According to r2SCAN, Pd$_3$In$_2$S$_2$ (R$\bar{3}$m) has an E above hull of 66 meV atom⁻¹, a cohesive energy of 3.83 eV atom⁻¹, a DOS(E$_F$) of 0.37 per eV per atom, an unrenormalized Sommerfeld coefficient γ$_0$ of 6.16 mJ/(mol K²) and a density of 7.67 g/cm^3.
According to r2SCAN, La$_2$AgAu$_4$Al$_3$ (P$\bar{4}$m2) has an E above hull of 53 meV atom⁻¹, a cohesive energy of 4.22 eV atom⁻¹, a DOS(E$_F$) of 0.53 per eV per atom, an unrenormalized Sommerfeld coefficient γ$_0$ of 12.6 mJ/(mol K²), a density of 9.77 g/cm^3 and a formation energy with SOC of -0.729 eV atom⁻¹.